Calculated properties

With r2SCAN+rVV10, we obtain for P63/mmc Ru(10-11) on Cm ScAl3N4(010) [wurtzite (11-20)] (remark: this method failed a lab check: work of separation) a work of separation per unit area of 2.60 J m-2. With r2SCAN+U, we obtain for BaCo(SeO3)2 (C2/c) an electron DOS mass mde of 5.6 mₑ, an effective conduction band density of states (300 K) of 3.3e+20 cm^-3, an energy of the next same-spin conduction band above the lowest conduction band of 0.00 eV, a hole effective mass mh* of 31 mₑ, a valence-band density-of-states effective mass of 13 mₑ and a hole effective density of states (Nv) at 300 K of 1.2e+21 cm^-3. Calculations on HfRhGa (P6̄2m, #189) with DFT-r2SCAN yield a volume per atom of 16.5 Å3/atom. Calculations on N on S's site in Ta2Ni3S8 (Pbam) (site 4g at 0.01 0.85 0) with r2SCAN with HSE06 band edges yield a (+/−) defect level above the top of the valence band of 0.40 eV and a (+/−) defect level below the bottom of the conduction band of 0.68 eV. With DFT-r2SCAN, we obtain for LiGaSiO₄ (R3, #146) a ΔHf of -2.60 eV per atom. Calculations on C₇H₁₃EuN₂O₁₂ (P1̄, #2) with r2SCAN+rVV10 yield a 2p orbital population per N atom (occupied states) of 3.3, a VBM-referenced center of mass of the occupied N 2p partial DOS of -3.94 eV, a 1s orbital population per H atom (occupied states) of 0.4, a VBM-referenced center of mass of the occupied H 1s partial DOS of -6.75 eV, a 5d orbital population per Eu atom (occupied states) of 1.2 and a VBM-referenced center of mass of the occupied Eu 5d partial DOS of -3.90 eV. Calculations on the sulfur self-interstitial in CsPrS₂ (R3̄m, #166) with DFT-HSE06 (remark: 4f levels left out) yield a (2+/0) defect level above the top of the valence band of 0.68 eV, a (2+/0) defect level below the bottom of the conduction band of 2.32 eV, a (0/2−) defect level above the top of the valence band of 2.77 eV and a (0/2−) defect level below the bottom of the conduction band of 0.24 eV. Calculations on AgCu₄F₈ (C2/m, #12) with r2SCAN+U yield a magnetisation μ0M of 0.18 T and a spin polarization ratio at the Fermi level of -100 %. Calculations on gamma-Nb4N3 (I4/mmm) with DFT-r2SCAN yield a Nb RMS displacement per axis at 298 K of 0.060 Å and a N RMS displacement per axis at 298 K of 0.064 Å. With r2SCAN+rVV10, we obtain for Pb₃HgBr₆ (P2₁/m, #11) a ΔHf of -0.90 eV per atom. With r2SCAN+rVV10 with HSE06 band edges, we obtain for LaAlO₃(110) (Pm3̄m) on SrO(100) (Fm3̄m) a valence band offset Ev(LaAlO₃) − Ev(SrO) of -0.74 eV and a conduction band offset Ec(LaAlO₃) − Ec(SrO) of -0.65 eV. Experiment gives B2O3 (α (hexagonal), P3121) a formation enthalpy of -1272.8 kJ/mol (single crystal). With DFT-r2SCAN, we obtain for boron oxide (I2₁3, #199) a ΔHf of -2.51 eV per atom. With DFT-r2SCAN, we obtain for SrCaPd (Pnma, #62) an unsigned quadrupole coupling constant (QCC) of Ca of 0.345 MHz, a position of the highest-frequency peak in the calcium NQR spectrum of 0.072 MHz, an electric field gradient Vzz at Pd of -3.31 ×10²¹ V/m², an EFG asymmetry parameter η at the Pd site of 0.59, an unsigned quadrupole coupling constant (QCC) of Pd of 52.9 MHz and a position of the highest-frequency peak in the palladium NQR spectrum of 15.0 MHz. Calculations on Ag₄Zn₅Ga₂ (P2/m, #10) with DFT-r2SCAN yield a 44 component of the elastic stiffness tensor in Voigt notation of 17.5 GPa, a 55 component of the elastic stiffness tensor in Voigt notation of 34.6 GPa, a 66 component of the elastic stiffness tensor in Voigt notation of 22.6 GPa, a 15 component of the elastic stiffness tensor in Voigt notation of 0.8 GPa, a 25 component of the elastic stiffness tensor in Voigt notation of 0.5 GPa and a 35 component of the elastic stiffness tensor in Voigt notation of 1.4 GPa. Calculations on C₂H₁₂F₆N₂O₆P₂U₂ (P1̄, #2) with r2SCAN+rVV10 yield an average net Bader charge per F atom of -0.76 e. With DFT-HSE06, we obtain for the (110) surface of AuCu (Pm-3m) (10.8 Å film) an electron work function of 4.77 eV.